formula; space group; theory; result
CsAsS; C2/m, No. 12; r²SCAN+rVV10; "b-axis hole mass mh,b 0.29 mₑ; hole effective mass at 7 degrees from the direction perpendicular to the ab plane 5.7 mₑ; hole eff. mass (7° from a) 20 mₑ"
AlVO4; P-1, No. 2; r2SCAN; "effective mass of holes at 9° to the b-axis 3.6 mₑ; hole effective mass at 21 degrees from the direction perpendicular to the ab plane 7.2 mₑ; hole eff. mass (29° from a) 14 mₑ"
KInW2O8; P-3m1, No. 164; r2SCAN; "hole eff. mass (ab plane) 3.3 mₑ; c-axis hole effective mass 4.5 mₑ"
C6H4BO2Br; C2/c, No. 15; r²SCAN+rVV10; "c-axis hole effective mass 1.1 mₑ; b-axis hole mass mh,b 14 mₑ; mh* normal to the bc plane 33 mₑ"